DFT results

Ge4SSe2Te (space group P4/mmm) by DFT (PBEsol) => unit cell volume (8 atoms) 176.5 Å³